DFT results

Measurements on Ni2HfSn (Fm-3m) find a = 6.237 Å (AlCu2Mn type, powder). When full-Heusler Ni2HfSn (space group Fm-3m) is calculated with rev-vdW-DF2, the lattice constant a is 6.241 Å.
When a thin film exposing the (010) face of IrAsTe (about 12 Å thick) is calculated with DFT (PBEsol), the lattice constant a is 6.166 Å, the lattice constant b is 6.166 Å, the mean distance to the nearest neighbour is 2.489 Å and the height between the outermost atoms is 10.78 Å.
We ran r2SCAN meta-GGA on WMoGe<sub>2</sub>Si<sub>2</sub> (space group C2/m, monoclinic) (at 2.5 GPa) and found that its lattice constant a is 8.590 Å, its lattice constant b is 3.255 Å, its lattice constant c is 6.510 Å, its density is 9.477 g/cm³, its mean distance to the nearest neighbour is 2.620 Å and its mean distance from the Mo site to its 10 nearest neighbours is 2.662 Å.
We ran r²SCAN+D3(BJ) on Te<sub>I</sub> (site 3 of 3) in Ti<sub>2</sub>BrI<sub>5</sub> (space group Amm2, orthorhombic) (1 in 20) and found that its lattice constant a is 6.532 Å, its lattice constant b is 12.37 Å, its lattice constant c is 7.005 Å, its mean distance from the doped site to its 2 nearest neighbours is 2.623 Å and its change in volume per atom is -0.956 %.